aurostibite (AuSb2) by isotropic Eliashberg theory in PBEsol, with spin-orbit coupling → Tc obtained from the isotropic Eliashberg equations with spin–orbit coupling (SOC) 0.3 K